- Mn-Rh-Al compound MnRhAl2 (space group P4/mmm): DFT (r2SCAN) EFG Vzz (Mn) 2.77 ×10²¹ V/m², EFG asymmetry parameter η at the Mn site 0.00, Mn quadrupolar coupling constant CQ (absolute value) 22.1 MHz, maximum manganese nuclear quadrupole resonance (NQR) frequency 6.63 MHz, EFG Vzz (Rh) 5.28 ×10²¹ V/m², EFG asymmetry parameter η at the Rh site 0.00
- Ca2Pd6As2P3 (space group I4/mmm): DFT (r2SCAN) EFG Vzz (Ca) -0.31 ×10²¹ V/m², EFG asymmetry parameter η at the Ca site 0.00, Ca quadrupolar coupling constant CQ (absolute value) 0.306 MHz, maximum calcium nuclear quadrupole resonance (NQR) frequency 0.065 MHz, EFG Vzz (As) 10.5 ×10²¹ V/m², EFG asymmetry parameter η at the As site 0.00
- Ag5Al2F12 (space group C2/m): DFT (r2SCAN) EFG Vzz (Al) -3.07 ×10²¹ V/m², EFG asymmetry parameter η at the Al site 0.62, Al quadrupolar coupling constant CQ (absolute value) 10.9 MHz, maximum aluminum nuclear quadrupole resonance (NQR) frequency 3.06 MHz
- Sr-Rh-Au-Sn compound Sr2Rh3AuSn4 (space group P-4m2): DFT (r2SCAN) EFG Vzz (Sr) 1.45 ×10²¹ V/m², EFG asymmetry parameter η at the Sr site 0.43, Sr quadrupolar coupling constant CQ (absolute value) 10.7 MHz, maximum strontium nuclear quadrupole resonance (NQR) frequency 1.76 MHz
- Sc-Ag-In compound ScAgIn (space group P-62m): DFT (r2SCAN) EFG Vzz (Sc) 0.73 ×10²¹ V/m², EFG asymmetry parameter η at the Sc site 0.11, Sc quadrupolar coupling constant CQ (absolute value) 3.86 MHz, maximum scandium nuclear quadrupole resonance (NQR) frequency 0.826 MHz, EFG Vzz (In) 7.65 ×10²¹ V/m², EFG asymmetry parameter η at the In site 0.97
- hafnium gold boride HfAuB (space group Cmcm): DFT (r2SCAN) EFG Vzz (B) 0.53 ×10²¹ V/m²
- Sr2Au4InSn3 (space group P-4m2): DFT (r2SCAN) EFG Vzz (Sr) 1.61 ×10²¹ V/m², EFG asymmetry parameter η at the Sr site 0.41, Sr quadrupolar coupling constant CQ (absolute value) 11.9 MHz, maximum strontium nuclear quadrupole resonance (NQR) frequency 1.95 MHz, EFG Vzz (In) -6.64 ×10²¹ V/m², EFG asymmetry parameter η at the In site 0.00
- AgMnSnTe3 (space group P21/m): r2SCAN+rVV10 EFG Vzz (Ag) -6.18 ×10²¹ V/m², EFG asymmetry parameter η at the Ag site 0.17, EFG Vzz (Mn) 3.48 ×10²¹ V/m², EFG asymmetry parameter η at the Mn site 0.06, Mn quadrupolar coupling constant CQ (absolute value) 27.8 MHz, maximum manganese nuclear quadrupole resonance (NQR) frequency 8.33 MHz